DFT results

Task: estimate the r2SCAN+rVV10 result for potassium lead arsenide (KPbAs) [P63mc].
Answer: volume of the conventional unit cell (Z = 2) 194.9 Å³

Task: estimate the DFT (PBEsol) result for Ta2TiSiC4 [P3m1].
Answer: unit cell volume (Z = 1) 101.4 Å³

Task: estimate the r2SCAN+rVV10 result for InZn2N2F [I-4m2].
Answer: volume of the conventional unit cell (12 atoms) 162.0 Å³

Q: What does HISS give for AuMo4GeC2 [P-6m2]?
A: The volume of the unit cell (8 atoms) is 106.1 Å³.

Task: estimate the DFT (PBE) result for TiHfNb3Ru5 [Pm].
Answer: conventional cell volume (10 atoms) 159.2 Å³

Task: estimate the DFT (r2SCAN) result for titanium gallium oxide (Ti6Ga2O) [Fm-3m].
Answer: unit cell volume 531.9 Å³, number of formula units Z 4 and volume per atom 14.77 Å³

Task: estimate the r2SCAN+U result for magnesium manganese oxide (Mg3MnO4) [R-3m].
Answer: cell volume V (hexagonal axes) 233.3 Å³, number of atoms in the cell 24 and volume per atom 9.720 Å³

Q: What does DFT (PBEsol) give for Mg3CdAg2 [P4/mmm]?
A: The conventional cell volume is 111.4 Å³ and the number of formula units Z is 1.

Task: estimate the rVV10 result for Zr2I5F [Amm2].
Answer: unit cell volume 590.9 Å³ and number of atoms in the cell 16

Task: estimate the rigid-ion Morse (force field) result for barium strontium zirconium oxide (Ba2SrZr3O9) [P4/mmm].
Answer: unit cell volume (Z = 1) 219.7 Å³

Task: estimate the MACE-MPA-0 (machine-learned potential) result for ordered InAlAs0.5P2.5 [I-4m2] (remark: doubtful: it relaxed to a cell whose proportions differ from the given one's by over 8%).
Answer: volume of the conventional unit cell (20 atoms) 472.1 Å³ and volume per atom 23.60 Å³

Task: estimate the DFT (PBEsol) result for ordered Sn0.5Ge3.5C [I-4m2].
Answer: volume of the unit cell (20 atoms) 379.3 Å³

Q: What does r2SCAN+rVV10 give for pyrite-type SiN2?
A: The volume of the unit cell is 87.24 Å³ and the number of formula units Z is 4.

Task: estimate the DFT (r2SCAN) result for Au3AgCa2Si2S8 [P2].
Answer: cell volume (16 atoms) 368.6 Å³

Q: What does DFT (PBEsol) give for the Zr-Ni-Ag compound Zr2Ni2Ag [P4/mbm]?
A: The cell volume (10 atoms) is 160.6 Å³.

Q: What does HISS give for Mo3CP [Cmcm]?
A: The cell volume is 246.5 Å³, the number of atoms in the cell is 20 and the volume per atom is 12.33 Å³.

Task: estimate the DFT (r2SCAN) result for pyrochlore ytterbium stannate.
Answer: conventional cell volume (Z = 8) 1099 Å³

Q: What does r2SCAN+rVV10 give for Ca2PO3N [Pnma]?
A: The cell volume is 340.8 Å³ and the number of atoms in the cell is 28.

Q: What does PET-MAD-S 1.6 (machine-learned potential) give for TlGaF6 [R-3]?
A: The conventional cell volume (hexagonal axes) is 318.2 Å³ and the number of atoms in the cell is 24.

Q: What does DFT (r2SCAN) give for niobium vanadium oxide (Nb3VO8) [Immm]?
A: The cell volume V (24 atoms) is 276.2 Å³ and the volume per atom is 11.51 Å³.

Task: estimate the DFT (PBE) result for Zn3Pb3S5Te [P3m1].
Answer: volume of the unit cell (12 atoms) 346.9 Å³

Q: What does DFT (r2SCAN) give for sodium actinium oxide (NaAcO2) [R-3m]?
A: The unit cell volume (hexagonal axes, Z = 3) is 210.5 Å³.

Task: estimate the DFT (r2SCAN) result for the Pd-Rh-Pt-Ag compound PdRh4Pt3Ag4 [Cm].
Answer: volume of the unit cell 366.6 Å³ and number of formula units Z 2

Q: What does HSE06+D3 give for diamond cubic silicon [Fd-3m]?
A: The unit cell volume is 156.7 Å³ and the number of atoms in the cell is 8.